First-principles data

Compound & Symmetry & System & Method & Remark & Result \\
\hline
NaSr3BiO6 & R-3c & holes & r2SCAN+SOC & - & thermopower S with 1e+18 carriers/cm³ at 900 K 846 μV/K; thermopower S with 1e+19 carriers/cm³ at 900 K 647 μV/K; thermopower S with 1e+20 carriers/cm³ at 900 K 449 μV/K; thermopower S with 1e+21 carriers/cm³ at 900 K 252 μV/K \\
LaCuOSe & P4/nmm & holes & r2SCAN+SOC & - & thermopower S with 1e+18 carriers/cm³ at 900 K 708 μV/K; thermopower S with 1e+19 carriers/cm³ at 900 K 510 μV/K; thermopower S with 1e+20 carriers/cm³ at 900 K 316 μV/K; thermopower S with 1e+21 carriers/cm³ at 900 K 139 μV/K \\
AgSeF5 & Cc, no. 9 & hole carriers & r2SCAN+SOC & The holes are so heavy that they may hop rather than move in bands, which the calculation assumes & thermopower S with 1e+18 carriers/cm³ at 900 K 842 μV/K; thermopower S with 1e+19 carriers/cm³ at 900 K 644 μV/K; thermopower S with 1e+20 carriers/cm³ at 900 K 445 μV/K; thermopower S with 1e+21 carriers/cm³ at 900 K 244 μV/K \\
NbOF3 & Cmcm & electrons & HSE06+SOC & - & thermopower S with 1e+18 carriers/cm³ at 900 K -675 μV/K; thermopower S with 1e+19 carriers/cm³ at 900 K -476 μV/K; thermopower S with 1e+20 carriers/cm³ at 900 K -278 μV/K; thermopower S with 1e+21 carriers/cm³ at 900 K -91 μV/K \\
SrBiSbO6 & P-31c, no. 163 & electron transport & HSE06+SOC & - & thermopower S with 1e+18 carriers/cm³ at 900 K -550 μV/K; thermopower S with 1e+19 carriers/cm³ at 900 K -353 μV/K; thermopower S with 1e+20 carriers/cm³ at 900 K -171 μV/K \\
GeS2 & I-42d, no. 122 & electron transport & HSE06+SOC & - & thermopower S with 1e+18 carriers/cm³ at 900 K -756 μV/K; thermopower S with 1e+19 carriers/cm³ at 900 K -557 μV/K; thermopower S with 1e+20 carriers/cm³ at 900 K -362 μV/K; thermopower S with 1e+21 carriers/cm³ at 900 K -188 μV/K \\
AgInSeS & Cc, no. 9 & electron transport & r2SCAN+SOC & The undoped crystal's own electrons and holes change the coefficient by 10 μV/K or more up to 10¹⁸ per cm³ at 900 K, and the second set's often at heavier doping and lower temperature too. Those values hang on the gap, and on giving electrons and holes the same relaxation time. r2SCAN usually makes a gap too narrow. HSE06 gives these bands a gap of 1.22 eV & thermopower S with 1e+18 carriers/cm³ at 900 K -320 μV/K; thermopower S with 1e+19 carriers/cm³ at 900 K -186 μV/K; thermopower S with 1e+20 carriers/cm³ at 900 K -70 μV/K \\
Ba4SrAu2O8 & I4/mmm, no. 139 & hole carriers & r2SCAN+SOC & - & thermopower S with 1e+18 carriers/cm³ at 900 K 783 μV/K; thermopower S with 1e+19 carriers/cm³ at 900 K 586 μV/K; thermopower S with 1e+20 carriers/cm³ at 900 K 388 μV/K; thermopower S with 1e+21 carriers/cm³ at 900 K 198 μV/K \\
Zr2Pt2AlSb & I-42d, no. 122 & electron transport & r2SCAN+SOC & The undoped crystal's own electrons and holes change the coefficient by 10 μV/K or more up to 10¹⁸ per cm³ at 900 K, and the second set's often at heavier doping and lower temperature too. Those values hang on the gap, and on giving electrons and holes the same relaxation time. HSE06 gives these bands a gap of 1.33 eV & thermopower S with 1e+18 carriers/cm³ at 900 K -632 μV/K; thermopower S with 1e+19 carriers/cm³ at 900 K -544 μV/K; thermopower S with 1e+20 carriers/cm³ at 900 K -349 μV/K; thermopower S with 1e+21 carriers/cm³ at 900 K -167 μV/K \\
La3RuI3 & P21/m & electrons & r2SCAN+SOC & The undoped crystal's own electrons and holes change the coefficient by 10 μV/K or more up to 10²⁰ per cm³ at 300 K, up to 10²¹ at 600 K and up to 10²¹ at 900 K, and the second set's often at heavier doping and lower temperature too. Those values, of which some even have their sign reversed, hang on the overlap, and on giving electrons and holes the same relaxation time. r2SCAN can close a real gap. HSE06 gives these bands a gap of 0.14 eV & thermopower S with 1e+18 carriers/cm³ at 900 K 27 μV/K; thermopower S with 1e+19 carriers/cm³ at 900 K 26 μV/K; thermopower S with 1e+20 carriers/cm³ at 900 K 18 μV/K; thermopower S with 1e+21 carriers/cm³ at 900 K -26 μV/K \\
YHfF7 & P2_1, no. 4 & electron transport & r2SCAN+SOC & - & thermopower S with 1e+18 carriers/cm³ at 900 K -764 μV/K; thermopower S with 1e+19 carriers/cm³ at 900 K -566 μV/K; thermopower S with 1e+20 carriers/cm³ at 900 K -368 μV/K; thermopower S with 1e+21 carriers/cm³ at 900 K -173 μV/K \\
SrTiO3 & Imma & electrons & HSE06+SOC & - & thermopower S with 1e+18 carriers/cm³ at 900 K -751 μV/K; thermopower S with 1e+19 carriers/cm³ at 900 K -553 μV/K; thermopower S with 1e+20 carriers/cm³ at 900 K -356 μV/K; thermopower S with 1e+21 carriers/cm³ at 900 K -169 μV/K \\